First-principles data

Crystal & Symmetry & Method & Result \\
\hline
cubic Cu2NiAg & F-43m & EAM (force field) & unit cell volume (Z = 4) 216.3 Å³ \\
rock-salt ScS & Fm-3m & r2SCAN+rVV10 & volume of the unit cell 140.1 Å³; number of formula units Z 4 \\
orthorhombic Ti3NiPd2Ge3 & Amm2 & r2SCAN-L & volume of the unit cell 272.0 Å³; number of atoms in the cell 18 \\
monoclinic Li4Sc2TaNbS8 & C2/m & DFT-PBE & unit cell volume 542.4 Å³; number of atoms in the cell 32 \\